First-principles data

M'-type DyTaO₄ was studied in r2SCAN, where its Cv (T = 50 K) equals 19.2 J/(mol K), its Cv (T = 100 K) equals 49.2 J/(mol K), its Cv (T = 200 K) equals 90.6 J/(mol K), its Cv (T = 298 K) equals 113.4 J/(mol K), its Cv (T = 600 K) equals 138.0 J/(mol K) and its Cv (T = 1000 K) equals 145.2 J/(mol K).

AsS₂ in P-1, No. 2 was studied in r²SCAN+rVV10, where its Cv (T = 50 K) equals 21.0 J/(mol K), its Cv (T = 100 K) equals 41.4 J/(mol K), its Cv (T = 200 K) equals 60.6 J/(mol K), its Cv (T = 298 K) equals 67.5 J/(mol K), its Cv (T = 600 K) equals 72.9 J/(mol K) and its Cv (T = 1000 K) equals 74.1 J/(mol K).

Within r2SCAN, Sr4N2Se in Cmcm is found to have a Cv (T = 50 K) of 57.4 J/(mol K), a Cv (T = 100 K) of 111.3 J/(mol K), a Cv (T = 200 K) of 150.5 J/(mol K), a Cv (T = 298 K) of 162.4 J/(mol K), a Cv (T = 600 K) of 171.5 J/(mol K) and a Cv (T = 1000 K) of 173.6 J/(mol K).

Na₂Ho₂B₂TeO₁₀ in P2₁/c, No. 14 was studied in r2SCAN, where its Cv (T = 50 K) equals 48 J/(mol K), its Cv (T = 100 K) equals 129 J/(mol K), its Cv (T = 200 K) equals 236 J/(mol K), its Cv (T = 298 K) equals 298 J/(mol K), its Cv (T = 600 K) equals 374 J/(mol K) and its Cv (T = 1000 K) equals 403 J/(mol K).

Within r²SCAN+U, MgFeSiO₄ olivine is found to have a Cv (T = 50 K) of 10.5 J/(mol K), a Cv (T = 100 K) of 42.0 J/(mol K), a Cv (T = 200 K) of 93.1 J/(mol K), a Cv (T = 298 K) of 121.8 J/(mol K), a Cv (T = 600 K) of 156.1 J/(mol K) and a Cv (T = 1000 K) of 167.3 J/(mol K).

Within r²SCAN+rVV10, Ra₃TiS₅ in I4/mcm, No. 140 is found to have a Cv (T = 50 K) of 92.7 J/(mol K), a Cv (T = 100 K) of 152.1 J/(mol K), a Cv (T = 200 K) of 193.5 J/(mol K), a Cv (T = 298 K) of 207.9 J/(mol K), a Cv (T = 600 K) of 219.6 J/(mol K) and a Cv (T = 1000 K) of 223.2 J/(mol K).

Within r2SCAN, Al4B6O15 in R3 is found to have a Cv (T = 50 K) of 18 J/(mol K), a Cv (T = 100 K) of 80 J/(mol K), a Cv (T = 200 K) of 228 J/(mol K), a Cv (T = 298 K) of 338 J/(mol K), a Cv (T = 600 K) of 503 J/(mol K) and a Cv (T = 1000 K) of 572 J/(mol K).

Within r2SCAN, Y3TaO7 in C2221 is found to have a Cv (T = 50 K) of 34 J/(mol K), a Cv (T = 100 K) of 94 J/(mol K), a Cv (T = 200 K) of 176 J/(mol K), a Cv (T = 298 K) of 216 J/(mol K), a Cv (T = 600 K) of 256 J/(mol K) and a Cv (T = 1000 K) of 267 J/(mol K).

Within r2SCAN, spinel Co₃Se₄ is found to have a Cv (T = 50 K) of 32.9 J/(mol K), a Cv (T = 100 K) of 95.2 J/(mol K), a Cv (T = 200 K) of 146.3 J/(mol K), a Cv (T = 298 K) of 161.0 J/(mol K), a Cv (T = 600 K) of 170.8 J/(mol K) and a Cv (T = 1000 K) of 173.6 J/(mol K).

InGaS3 in P61 was studied in r2SCAN, where its Cv (T = 50 K) equals 31.5 J/(mol K), its Cv (T = 100 K) equals 65.0 J/(mol K), its Cv (T = 200 K) equals 100.5 J/(mol K), its Cv (T = 298 K) equals 112.5 J/(mol K), its Cv (T = 600 K) equals 121.5 J/(mol K) and its Cv (T = 1000 K) equals 123.5 J/(mol K).

Ba2Se3 in C2/m was studied in r²SCAN+rVV10, where its Cv (T = 50 K) equals 68.0 J/(mol K), its Cv (T = 100 K) equals 103.5 J/(mol K), its Cv (T = 200 K) equals 119.0 J/(mol K), its Cv (T = 298 K) equals 122.0 J/(mol K), its Cv (T = 600 K) equals 124.0 J/(mol K) and its Cv (T = 1000 K) equals 124.5 J/(mol K).

Ba₂Ta₆O₁₅(SeO₃)₂ in C2/m, No. 12 was studied in r2SCAN, where its Cv (T = 50 K) equals 124 J/(mol K), its Cv (T = 100 K) equals 285 J/(mol K), its Cv (T = 200 K) equals 487 J/(mol K), its Cv (T = 298 K) equals 592 J/(mol K), its Cv (T = 600 K) equals 713 J/(mol K) and its Cv (T = 1000 K) equals 750 J/(mol K).

SnSi₂O₆ in C2/c, No. 15 was studied in r2SCAN, where its Cv (T = 50 K) equals 16.2 J/(mol K), its Cv (T = 100 K) equals 50.4 J/(mol K), its Cv (T = 200 K) equals 106.2 J/(mol K), its Cv (T = 298 K) equals 143.1 J/(mol K), its Cv (T = 600 K) equals 193.5 J/(mol K) and its Cv (T = 1000 K) equals 211.5 J/(mol K).

Ag₂InGaTe₄ in I-4, No. 82 was studied in r²SCAN+rVV10, where its Cv (T = 50 K) equals 100.8 J/(mol K), its Cv (T = 100 K) equals 158.4 J/(mol K), its Cv (T = 200 K) equals 187.2 J/(mol K), its Cv (T = 298 K) equals 193.6 J/(mol K), its Cv (T = 600 K) equals 198.4 J/(mol K) and its Cv (T = 1000 K) equals 199.2 J/(mol K).

Ag₂Mn₂GeS₆ in C2/m, No. 12 was studied in r2SCAN, where its Cv (T = 50 K) equals 76 J/(mol K), its Cv (T = 100 K) equals 154 J/(mol K), its Cv (T = 200 K) equals 229 J/(mol K), its Cv (T = 298 K) equals 252 J/(mol K), its Cv (T = 600 K) equals 268 J/(mol K) and its Cv (T = 1000 K) equals 272 J/(mol K).

CaGe(SO₄)₃ in R3c, No. 161 was studied in r2SCAN, where its Cv (T = 50 K) equals 44 J/(mol K), its Cv (T = 100 K) equals 112 J/(mol K), its Cv (T = 200 K) equals 207 J/(mol K), its Cv (T = 298 K) equals 269 J/(mol K), its Cv (T = 600 K) equals 359 J/(mol K) and its Cv (T = 1000 K) equals 396 J/(mol K).

CuGaTe₂ in R3m, No. 160 was studied in r²SCAN+rVV10, where its Cv (T = 50 K) equals 42.4 J/(mol K), its Cv (T = 100 K) equals 74.0 J/(mol K), its Cv (T = 200 K) equals 91.6 J/(mol K), its Cv (T = 298 K) equals 96.0 J/(mol K), its Cv (T = 600 K) equals 98.8 J/(mol K) and its Cv (T = 1000 K) equals 99.6 J/(mol K).

NaMg(SO4)F·2H2O in P21/m was studied in r2SCAN, where its Cv (T = 50 K) equals 34 J/(mol K), its Cv (T = 100 K) equals 88 J/(mol K), its Cv (T = 200 K) equals 160 J/(mol K), its Cv (T = 298 K) equals 204 J/(mol K), its Cv (T = 600 K) equals 269 J/(mol K) and its Cv (T = 1000 K) equals 301 J/(mol K).

Within r2SCAN, pyrochlore Sm₂Sn₂O₇ is found to have a Cv (T = 50 K) of 35 J/(mol K), a Cv (T = 100 K) of 92 J/(mol K), a Cv (T = 200 K) of 173 J/(mol K), a Cv (T = 298 K) of 214 J/(mol K), a Cv (T = 600 K) of 256 J/(mol K) and a Cv (T = 1000 K) of 267 J/(mol K).

Within r2SCAN, NaNdS₂ in R-3m, No. 166 is found to have a Cv (T = 50 K) of 26.8 J/(mol K), a Cv (T = 100 K) of 62.0 J/(mol K), a Cv (T = 200 K) of 87.2 J/(mol K), a Cv (T = 298 K) of 93.6 J/(mol K), a Cv (T = 600 K) of 98.4 J/(mol K) and a Cv (T = 1000 K) of 99.2 J/(mol K).

Within r2SCAN, YCu3O2(SeO3)2Cl in Pmmn is found to have a Cv (T = 50 K) of 69 J/(mol K), a Cv (T = 100 K) of 147 J/(mol K), a Cv (T = 200 K) of 242 J/(mol K), a Cv (T = 298 K) of 292 J/(mol K), a Cv (T = 600 K) of 348 J/(mol K) and a Cv (T = 1000 K) of 364 J/(mol K).

Within r²SCAN+rVV10, CH₃O₃PSn in P2₁/c, No. 14 is found to have a Cv (T = 50 K) of 28.8 J/(mol K), a Cv (T = 100 K) of 58.5 J/(mol K), a Cv (T = 200 K) of 95.4 J/(mol K), a Cv (T = 298 K) of 119.7 J/(mol K), a Cv (T = 600 K) of 163.8 J/(mol K) and a Cv (T = 1000 K) of 189.9 J/(mol K).

LaAsO3 in P21/c was studied in r2SCAN, where its Cv (T = 50 K) equals 21.0 J/(mol K), its Cv (T = 100 K) equals 50.5 J/(mol K), its Cv (T = 200 K) equals 83.5 J/(mol K), its Cv (T = 298 K) equals 100.0 J/(mol K), its Cv (T = 600 K) equals 117.0 J/(mol K) and its Cv (T = 1000 K) equals 121.5 J/(mol K).

stannite-type Ag₂FeSnS₄ was studied in r2SCAN, where its Cv (T = 50 K) equals 69.6 J/(mol K), its Cv (T = 100 K) equals 120.0 J/(mol K), its Cv (T = 200 K) equals 168.8 J/(mol K), its Cv (T = 298 K) equals 184.0 J/(mol K), its Cv (T = 600 K) equals 195.2 J/(mol K) and its Cv (T = 1000 K) equals 198.4 J/(mol K).

CaMn2O4 in Pbcm was studied in r²SCAN+U, where its Cv (T = 50 K) equals 13.3 J/(mol K), its Cv (T = 100 K) equals 49.0 J/(mol K), its Cv (T = 200 K) equals 105.7 J/(mol K), its Cv (T = 298 K) equals 134.4 J/(mol K), its Cv (T = 600 K) equals 162.4 J/(mol K) and its Cv (T = 1000 K) equals 170.1 J/(mol K).

Within r2SCAN, AlOF in Pnma, No. 62 is found to have a Cv (T = 50 K) of 3.6 J/(mol K), a Cv (T = 100 K) of 15.3 J/(mol K), a Cv (T = 200 K) of 37.2 J/(mol K), a Cv (T = 298 K) of 51.0 J/(mol K), a Cv (T = 600 K) of 66.9 J/(mol K) and a Cv (T = 1000 K) of 71.7 J/(mol K).

Within r²SCAN+rVV10, Cs₃SbO₃ in P2₁3, No. 198 is found to have a Cv (T = 50 K) of 77.7 J/(mol K), a Cv (T = 100 K) of 114.8 J/(mol K), a Cv (T = 200 K) of 143.5 J/(mol K), a Cv (T = 298 K) of 156.1 J/(mol K), a Cv (T = 600 K) of 168.7 J/(mol K) and a Cv (T = 1000 K) of 172.2 J/(mol K).

Within r²SCAN+U, CrV(PO₄)₂F₂ in P-1, No. 2 is found to have a Cv (T = 50 K) of 24 J/(mol K), a Cv (T = 100 K) of 81 J/(mol K), a Cv (T = 200 K) of 175 J/(mol K), a Cv (T = 298 K) of 231 J/(mol K), a Cv (T = 600 K) of 305 J/(mol K) and a Cv (T = 1000 K) of 332 J/(mol K).

SrCuInTe₃ in P2₁/m, No. 11 was studied in r²SCAN+rVV10, where its Cv (T = 50 K) equals 81.0 J/(mol K), its Cv (T = 100 K) equals 124.8 J/(mol K), its Cv (T = 200 K) equals 142.8 J/(mol K), its Cv (T = 298 K) equals 146.4 J/(mol K), its Cv (T = 600 K) equals 148.8 J/(mol K) and its Cv (T = 1000 K) equals 149.4 J/(mol K).

Cu₂CdGeTe₂S₂ in C2, No. 5 was studied in r2SCAN, where its Cv (T = 50 K) equals 75.2 J/(mol K), its Cv (T = 100 K) equals 132.8 J/(mol K), its Cv (T = 200 K) equals 176.0 J/(mol K), its Cv (T = 298 K) equals 188.0 J/(mol K), its Cv (T = 600 K) equals 196.8 J/(mol K) and its Cv (T = 1000 K) equals 198.4 J/(mol K).

NiRhTaO₆ in P4₂nm, No. 102 was studied in r²SCAN+U, where its Cv (T = 50 K) equals 21.6 J/(mol K), its Cv (T = 100 K) equals 62.1 J/(mol K), its Cv (T = 200 K) equals 130.5 J/(mol K), its Cv (T = 298 K) equals 168.3 J/(mol K), its Cv (T = 600 K) equals 207.0 J/(mol K) and its Cv (T = 1000 K) equals 217.8 J/(mol K).

BaGeO3 in P212121 was studied in r2SCAN, where its Cv (T = 50 K) equals 27.5 J/(mol K), its Cv (T = 100 K) equals 53.0 J/(mol K), its Cv (T = 200 K) equals 81.5 J/(mol K), its Cv (T = 298 K) equals 97.5 J/(mol K), its Cv (T = 600 K) equals 115.5 J/(mol K) and its Cv (T = 1000 K) equals 121.0 J/(mol K).